DFT results

Zr2Ir4Zn3 (C2/m, No. 12) by r²SCAN => energy above hull (E_hull) 71 meV/atom, cohesive energy 5.53 eV per atom, D(EF) 0.38 per eV per atom, Sommerfeld constant without mass enhancement 8.10 mJ/(mol K²), density 13.7 g cm⁻³, formation energy per atom including spin-orbit coupling -0.594 eV per atom